Calculated properties

Ni3IrSb8 in P2/m by r²SCAN -> mean Bader charge (Ni) -0.29 e, mean Bader charge (Ir) -0.91 e, mean Bader charge (Sb) 0.22 e
Sc4Pt2Au in R-3m by r²SCAN -> mean Bader charge (Sc) 1.61 e, mean Bader charge (Pt) -2.44 e, mean Bader charge (Au) -1.54 e